- monoclinic AuPS2 (space group Pm): r2SCAN+D4 (remark: doubtful) relative permittivity εr (electronic contribution, averaged over directions) 7.000, polarization-averaged long-wavelength refractive index 2.646
- Mg4SSe2Te (space group P-4m2), -1.6% uniaxial strain along [110]: EV93 relative permittivity εr (electronic contribution, averaged over directions) 4.382, polarization-averaged long-wavelength refractive index 2.093
- AlInSSe2 (space group Cc): r2SCAN+D3(BJ) relative permittivity εr (electronic contribution, averaged over directions) 5.649, polarization-averaged long-wavelength refractive index 2.377
- monoclinic K4SeS5 (space group Cm): DFT-PBEsol (remark: doubtful) relative permittivity εr (electronic contribution, averaged over directions) 4.987, polarization-averaged long-wavelength refractive index 2.233